Calculated properties

* RuMgLaBaO$_6$ (100) surface [I-4], a half layer of O termination above a half layer of O and BaLaMgRuO$_2$: r²SCAN surface energy σ 1.3 J/m2
* cubic V$_3$Sb(100) on orthorhombic AuSn$_4$(001): r²SCAN+rVV10 ideal work of separation (W$_{sep}$) 2.45 J/m2, minimum distance across the interface d$_{min}$ 2.65 Å, work function of V$_3$Sb minus that of AuSn$_4$ -0.841 eV
* InAu$_3$Cu$_3$Ag [P-6m2]: GGA-PBEsol V/N 16 Å³/atom
* Co$_7$V [P-6m2]: r²SCAN + spin-orbit coupling MAE per unit volume 0.77 MJ/m³, E$_{MAE}$ 0.052 meV per magnetic atom, anisotropy field 1.6 T, dimensionless magnetic hardness (κ) 0.82, upper limit of the energy product 286 kJ/m³, μ₀M_spin 1.20 T
* VNiMg$_{14}$O$_{16}$ [Pmmm]: HSE calculated band gap 2.8 eV
* Au$_2$Ag$_3$Fe$_3$ (001) surface [P4/mmm]: r²SCAN surface energy σ 1.0 J/m2
* Cr$_2$Sr$_3$O$_8$ [R-3m], after r2SCAN+U structural relaxation: HSE (remark: on the structure from r²SCAN+U, of the electrons alone, at long wavelengths) refractive index (RI) 1.92, birefringence 0.0143
* potassium tetratitanate [C2/m]: r²SCAN enthalpy of formation -3.1 eV per atom
* SnCdPb$_2$Te$_4$ [P4mm], under biaxial strain of -1.6% in the (110) plane: GGA-PBEsol lowest zone-center optical phonon frequency (negative if imaginary) -32.11 1/cm
* kesterite ZnAg$_2$SiS$_4$, ε_[110] = +0.8%, uniaxial: HSE (remark: without LO-TO splitting) highest-frequency Γ mode without LO–TO splitting 504 1/cm
* SnAlZn$_2$Ba [I4mm]: r²SCAN unscreened intraband plasma energy 4.52 eV, smallest eigenvalue of the unscreened plasma frequency tensor 4.18 eV, energy of the lowest-lying plasmon 11.53 eV, absorptance averaged over the solar spectrum in the opaque limit 44 %, visible transmittance T$_{vis}$ at a film thickness of 10 nm 20 %, energy width ΔE of the hyperbolic window 0.00 eV
* GaSbO$_3$ [Pcca]: r²SCAN magnitude of the Sb quadrupole coupling constant 459 MHz, highest zero-field quadrupole resonance frequency of the Sb nuclei 135 MHz
* chalcopyrite zinc tin phosphide, point defect V$_{Sn}$, at the allowed chemical potentials that minimize its formation energy: r²SCAN with HSE06 band edges (remark: further charges may be stable) formation energy E$_f$ of the defect with charge -4 for a Fermi level at the top of the valence band 8.76 eV
* CeB$_3$H$_{12}$ [Fm-3c]: r²SCAN Ce 5d orbital occupancy per atom 1.4, occupied Ce 5d band centre relative to the VBM -4.90 eV, Ce 4f orbital occupancy per atom 1.2, occupied Ce 4f band centre relative to the VBM -0.33 eV, B 2p orbital occupancy per atom 2.6, occupied B 2p band centre relative to the VBM -3.92 eV
* AlAuNiZr [P-6m2], point defect Pd$_{Ni}$, 1 out of 8: r²SCAN lattice parameter a 4.270 Å, length of lattice vector c 8.409 Å, average of the 11 shortest interatomic distances from the doping site 2.785 Å, volume change per atom 1.002 %
* WMnBiO$_6$ [Cc]: r²SCAN+U Curie transition temperature 6.1 K, mean-field critical temperature 11 K, Curie–Weiss θ 11 K, magnon bandwidth W 3.1 meV, spin-wave stiffness constant D 4.1 meV Å², exchange constant A 0.06 pJ/m